First-principles data

Formula & Symmetry & Theory & Remark & Largest imaginary phonon frequency [cm-1] & Maximum phonon wavenumber [cm-1] & Highest zone-centre LO frequency [cm-1] \\
\hline
Sr2Mn(BO3)2 & R-3m & r²SCAN+U & has imaginary modes & -27 & 1363 & 1361 \\